DFT results

r²SCAN+rVV10 gives LaY2Sb [Cmcm] a calculated SOC-corrected band gap of 0.00 eV.